Computed values

Y3MgNi2Cu (Pmmn) by r2SCAN (remark: the magnetic order is undecided) → total spin moment per formula unit 0.43 μB
Fe15 Re1 (Pm-3m) by r2SCAN → magnetic moment 36.18 μB/formula unit
Fe2 Ru1 Ta1 (P4/mmm) by PBEsol+SOC (remark: another spin order may be lower) → total magnetic moment per formula unit 2.50 μB
As2 Be1 Ce2 Te1 (P-6m2) by r2SCAN (remark: another spin order may be lower) → total moment μ_tot 2.00 μB per formula unit
Ca1 O3 Tc1 (Pnma) by r2SCAN → total spin moment 0.00 μB/formula unit
B2 Mg1 O5 Rb2 (C2) by r2SCAN → magnetic moment 0.00 μB/formula unit
CeTh2O6 (Immm) by r2SCAN → magnetic moment per formula unit 0.00 μB
Cu1 P3 (Im-3) by r2SCAN → total magnetic moment per formula unit 0.00 μB